Computed values

r²SCAN gives Ga$_2$Pt$_3$PdY$_2$ [#156] an elastic shear modulus of 44.6 GPa, a modulus of elasticity of 120 GPa, a Poisson ratio of 0.35, a density of 11.2 g/cm3, a hydrostatic bulk modulus of 132 GPa and a universal anisotropic index of 0.16.
r²SCAN predicts that Nb$_3$TiO$_6$ [#148] has an elastic shear modulus of 80 GPa and a modulus of elasticity of 206 GPa.